Calculated properties

Be in P6$_{3}$/mmc, hexagonal | GGA-PBE | average DOS within approximately ±0.2 eV of the Fermi level: 0.060 states/eV per atom | unscreened plasma energy averaged over polarisation directions: 5.686 eV | unscreened plasma energy in the basal plane: 6.079 eV | ω$_{p}$ ∥ c: 4.806 eV | ρ$_{0λ}$ averaged over transport directions: 19.21 10⁻¹⁶ Ω m² | (ρλ)_ab: 17.25 10⁻¹⁶ Ω m²
Pt$_{2}$Si in I4/mmm, tetragonal | optB88-vdW | average DOS within approximately ±0.2 eV of the Fermi level: 0.257 states/eV per atom | Fermi velocity averaged over the Fermi surface: 10.42 10⁵ m/s
HfAl$_{2}$ in P6/mmm, hexagonal | GGA-PBEsol (remark: doubtful) | average DOS within approximately ±0.2 eV of the Fermi level: 0.463 states/eV per atom
AuY in Pm$\bar{3}$m, cubic, on the lattice of MgY | r²SCAN | average DOS within approximately ±0.2 eV of the Fermi level: 0.622 states/eV per atom | Fermi velocity averaged over the Fermi surface: 6.143 10⁵ m/s | unscreened plasma energy averaged over polarisation directions: 4.987 eV | ρ$_{0λ}$ averaged over transport directions: 13.87 10⁻¹⁶ Ω m²
CoNiGe$_{2}$ in Pmc2$_{1}$, orthorhombic | DFT-LDA | average DOS within approximately ±0.2 eV of the Fermi level: 0.356 states/eV per atom
HfNbCN in P3m1, trigonal | WC | average DOS within approximately ±0.2 eV of the Fermi level: 0.173 states/eV per atom | Fermi velocity averaged over the Fermi surface: 4.791 10⁵ m/s
WMoCAl in P3m1 | GGA-PBEsol | average DOS within approximately ±0.2 eV of the Fermi level: 0.588 states/eV per atom | Fermi velocity averaged over the Fermi surface: 3.466 10⁵ m/s | isotropic shear modulus μ (Hill approximation): 119.8 GPa | modulus of elasticity (Hill average): 307.7 GPa | elastic stiffness coefficient c$_{11}$: 365.1 GPa | elastic stiffness coefficient c$_{12}$: 216.2 GPa
Nb$_{3}$Ru$_{2}$Al in P4/mmm, tetragonal | vdW-DF-C09 | average DOS within approximately ±0.2 eV of the Fermi level: 0.776 states/eV per atom
AlWCAs in P3m1, trigonal | GGA-PBEsol | average DOS within approximately ±0.2 eV of the Fermi level: 0.533 states/eV per atom | Fermi velocity averaged over the Fermi surface: 6.567 10⁵ m/s | isotropic shear modulus μ (Hill approximation): 43.15 GPa | modulus of elasticity (Hill average): 117.9 GPa | elastic stiffness coefficient c$_{11}$: 219.0 GPa | elastic stiffness coefficient c$_{12}$: 150.8 GPa
Mo$_{3}$Ag in Cmmm, orthorhombic | r²SCAN | average DOS within approximately ±0.2 eV of the Fermi level: 0.628 states/eV per atom | Fermi velocity averaged over the Fermi surface: 6.012 10⁵ m/s | isotropic shear modulus μ (Hill approximation): 60.07 GPa | modulus of elasticity (Hill average): 164.5 GPa | unscreened plasma energy averaged over polarisation directions: 6.561 eV | ρ$_{0λ}$ averaged over transport directions: 8.128 10⁻¹⁶ Ω m²
HfMoN$_{2}$ in P$\bar{6}$m2, hexagonal, -3% uniaxial strain along [1-100] | GGA-PBEsol | average DOS within approximately ±0.2 eV of the Fermi level: 0.252 states/eV per atom | Fermi velocity averaged over the Fermi surface: 2.932 10⁵ m/s
CuAu-type NbIr | LAK | average DOS within approximately ±0.2 eV of the Fermi level: 0.784 states/eV per atom | Fermi velocity averaged over the Fermi surface: 6.287 10⁵ m/s
WC-type NbN in P$\bar{6}$m2, hexagonal | optB88-vdW | average DOS within approximately ±0.2 eV of the Fermi level: 0.121 states/eV per atom
Pt$_{2}$La in Fd$\bar{3}$m, cubic, on the lattice of Mg2La | GGA-PBE (remark: doubtful) | average DOS within approximately ±0.2 eV of the Fermi level: 0.510 states/eV per atom
ZrHg$_{3}$ in Pm$\bar{3}$m, cubic | DFT-LDA | average DOS within approximately ±0.2 eV of the Fermi level: 0.816 states/eV per atom | Fermi velocity averaged over the Fermi surface: 4.014 10⁵ m/s
CdSe in Fm-3m | PBE+D3 (remark: doubtful) | average DOS within approximately ±0.2 eV of the Fermi level: 0.179 states/eV per atom
half-Heusler MgPdSb in F-43m | DFT-LDA | average DOS within approximately ±0.2 eV of the Fermi level: 0.398 states/eV per atom | Fermi velocity averaged over the Fermi surface: 8.345 10⁵ m/s
Ti$_{2}$AlCu in P4mm, tetragonal | GGA-PBEsol (remark: doubtful: the average over energy may be far from the value at the Fermi level itself, and can even change the other way) | average DOS within approximately ±0.2 eV of the Fermi level: 0.816 states/eV per atom
LiAg$_{7}$ in Fm$\bar{3}$m, cubic | GGA-PBEsol | average DOS within approximately ±0.2 eV of the Fermi level: 0.294 states/eV per atom | isotropic shear modulus μ (Hill approximation): 36.54 GPa | modulus of elasticity (Hill average): 97.96 GPa | elastic stiffness coefficient c$_{11}$: 128.9 GPa | elastic stiffness coefficient c$_{12}$: 89.04 GPa | elastic stiffness coefficient c$_{44}$: 54.83 GPa
TaAlN$_{2}$ in P3m1, trigonal | DFT-LDA | average DOS within approximately ±0.2 eV of the Fermi level: 0.491 states/eV per atom | Fermi velocity averaged over the Fermi surface: 3.177 10⁵ m/s
rock-salt ScN, +0.8% uniaxial strain along [110] | WC | average DOS within approximately ±0.2 eV of the Fermi level: 0.028 states/eV per atom
CsCl-type MgAu, -2.4% uniaxial strain along [001] | GGA-PBE | average DOS within approximately ±0.2 eV of the Fermi level: 0.273 states/eV per atom | Fermi velocity averaged over the Fermi surface: 13.12 10⁵ m/s | unscreened plasma energy averaged over polarisation directions: 8.859 eV | unscreened plasma energy in the basal plane: 8.878 eV | ω$_{p}$ ∥ c: 8.820 eV | ρ$_{0λ}$ averaged over transport directions: 8.651 10⁻¹⁶ Ω m²
Li$_{3}$Au in Fm$\bar{3}$m, cubic, -3% uniaxial strain along [001] | GGA-PBE | average DOS within approximately ±0.2 eV of the Fermi level: 0.325 states/eV per atom | Fermi velocity averaged over the Fermi surface: 7.485 10⁵ m/s | total energy per atom referenced to zero strain: 0.528 meV/atom | uniaxial normal stress (compression negative): -0.398 GPa
LiPtAl$_{2}$ in Fm$\bar{3}$m, cubic, on the lattice of LiPtGa2 | DFT-LDA | average DOS within approximately ±0.2 eV of the Fermi level: 0.239 states/eV per atom | Fermi velocity averaged over the Fermi surface: 10.03 10⁵ m/s